compound, symmetry, case, functional, median free path (heat carriers) [nm], median speed (heat carriers) [km/s], median lifetime (heat carriers) [ps]
CoFeGe2O6, C2/c, at 600 K, r2SCAN+U, 22, 3.2, 5.9
AlAuSe2, "Ibam, no. 72", at a temperature of 300 K, r2SCAN+rVV10, 25, 1.6, 24
PtMn2S6, "C2/m, no. 12", at a temperature of 600 K, r2SCAN+rVV10, 52, 2.7, 18
gamma-WFe2O6, -, at a temperature of 600 K, r2SCAN+U, 16, 3.0, 3.6